DFT results

With DFT-r2SCAN, we obtain for amorphous Mo44B26Zn18Al12 (remark: a learned potential made the glass) an electronic density of states at the Fermi energy of 0.45 per eV per atom and a bare Sommerfeld coefficient of 1.3 ×10⁻⁴ k_B/K per atom.
Calculations on Ti50Cu50 glass with DFT-r2SCAN (remark: a learned potential made the glass) yield an electronic density of states at the Fermi energy of 0.89 per eV per atom and a bare Sommerfeld coefficient of 2.5 ×10⁻⁴ k_B/K per atom.
With DFT-r2SCAN, we obtain for CeN5Sm4 (space group I4/m) a DOS at E_F of 0.29 per eV per atom, a band-structure Sommerfeld coefficient γ_band of 6.8 mJ/(mol K²) and a volumetric mass density of 8.41 g/cc.
Calculations on Ca80Al20 glass with DFT-r2SCAN (remark: a learned potential made the glass) yield an electronic density of states at the Fermi energy of 0.93 per eV per atom and a bare Sommerfeld coefficient of 2.6 ×10⁻⁴ k_B/K per atom.
With DFT-r2SCAN, we obtain for Zr70B30 glass (remark: a learned potential made the glass) an electronic density of states at the Fermi energy of 0.77 per eV per atom and a bare Sommerfeld coefficient of 2.2 ×10⁻⁴ k_B/K per atom.
Calculations on Ni60N22Si9W9 glass with DFT-r2SCAN (remark: a learned potential made the glass) yield an electronic density of states at the Fermi energy of 0.66 per eV per atom and a bare Sommerfeld coefficient of 1.8 ×10⁻⁴ k_B/K per atom.
Calculations on LiPmSmZn (space group P4mm) with DFT-r2SCAN yield a DOS at E_F of 0.80 per eV per atom, a band-structure Sommerfeld coefficient γ_band of 7.52 mJ/(mol K²), a volumetric mass density of 5.92 g/cc and a total mag. moment w/o 4f contribution of 0.34 μB per formula unit.
Calculations on amorphous Ca70Zr20Mg10 with DFT-r2SCAN (remark: a learned potential made the glass; the alloy has partly unmixed) yield an electronic density of states at the Fermi energy of 1.1 per eV per atom and a bare Sommerfeld coefficient of 3.2 ×10⁻⁴ k_B/K per atom.